[r²SCAN+rVV10] As3BrHg2 (C2/c), absolute temperature 300 K: lattice thermal conductivity along the a axis within a single 100 nm grain = 1.0 W/(m·K), κL ∥ b (within one 100 nm grain) = 0.80 W/(m·K), phonon thermal conductivity in the c direction inside one 100 nm grain = 0.67 W/(m·K)